- GaAlN2 (#156): DFT-r2SCAN volume of the unit cell 43.67 Å³, number of formula units Z 1, volume per atom 10.92 Å³
- K2RbSc3S6 (Cm): DFT-r2SCAN volume of the unit cell (Z = 2) 566.5 Å³
- Sr2Pt2Zn (#71): DFT-r2SCAN volume of the unit cell (10 atoms) 234.0 Å³, volume per atom 23.40 Å³
- Ba2SrSeO6 (Fm-3m): DFT-HSE06 volume of the unit cell 583.1 Å³, number of formula units Z 4
- WPtRh (#129): DFT-r2SCAN volume of the unit cell 89.86 Å³, number of atoms in the cell 6
- Hf2Se4BrCl3 (P1): HSE06+D3(BJ) volume of the unit cell 245.3 Å³, number of formula units Z 1, volume per atom 24.53 Å³
- Pb3SnO4 (Pm): rev-vdW-DF2 volume of the unit cell 153.5 Å³, number of formula units Z 1
- Mg6Cu16Si7-type Hf6Ni16Ge7: DFT-PBE volume of the unit cell 1558 Å³, number of atoms in the cell 116
- GaAlS2Se (Cm): DFT (LDA) volume of the unit cell (10 atoms) 216.1 Å³
- Sc2SeTe2 (#166): DFT (LDA) volume of the unit cell (hexagonal axes) 380.5 Å³, number of formula units Z 3
- W2B (ditungsten boride) (#87): DFT-r2SCAN volume of the unit cell (Z = 4) 147.2 Å³
- OsAl3 (#136): DFT-PBE volume of the unit cell 286.6 Å³, number of atoms in the cell 16